First-principles data

ZnPt (space group Pm-3m) by optB88-vdW => calculated E_g 0.0 eV
C₁₅H₁₂N₄ (space group P-1) by HSE06 => calculated E_g 4.5 eV
Cl5 Ge1 Rb1 Sr1 (space group C2/c) by HSE06 => calculated E_g 4.9 eV
Hg3 Ta1 (space group P-6m2), with the lattice vectors of TaAu₃ by r2SCAN => calculated E_g 0.0 eV